DFT results

With r2SCAN, we obtain for Ag1 Ge1 Li1 (P6$_3$/mmc) (remark: without LO-TO splitting) a top zone-centre optical mode of 346 cm^-1.
Calculations on zinc-blende BeS (F-43m) (-3% uniaxial strain along [111]) with PBE (remark: without LO-TO splitting) yield a top zone-centre optical mode of 595 cm^-1.
With r2SCAN, we obtain for Hf1 Si1 W1 (P3m1) (remark: without LO-TO splitting) a top zone-centre optical mode of 434 cm^-1.
With PBEsol, we obtain for Ag2 Nb1 O6 Ta1 (R$\bar{3}$) (remark: without LO-TO splitting) a top zone-centre optical mode of 883 cm^-1.